First-principles data

copper chromium disulfide in P3m1, no. 156 by r²SCAN -> energy above hull 37 meV/atom, cohesive energy 4.06 eV/atom, density 4.56 g/cm³
orthorhombic MoO₃(100) deposited on TiO₂(112) [I4₁/amd] by r2SCAN+rVV10 -> work of separation 0.523 J/m², shortest distance across 2.35 Å, interface dipole -1.07 eV